Simulation summary

tetragonal CrCo2PtN [P4/mmm, no. 123] by DFT (PBEsol) -> unit cell volume (Z = 1) 53.44 Å³
monoclinic LiSrYMg3N4 [Pc, no. 7] by PBE0 -> volume of the unit cell (Z = 2) 263.2 Å³
Ta2P2TeSe [C2] by r2SCAN meta-GGA -> unit cell volume 225.2 Å³, number of formula units Z 2
tetragonal SrCaAsBr [P4/mmm, no. 123] by DFT (PBEsol) -> conventional cell volume 113.8 Å³, number of formula units Z 1, volume per atom 28.44 Å³